Computed values

| crystal | symmetry | method | atomic volume [A^3/atom] |
|---|---|---|---|
| CuBeSe2 | I-42d | DFT-PBEsol | 18.2 |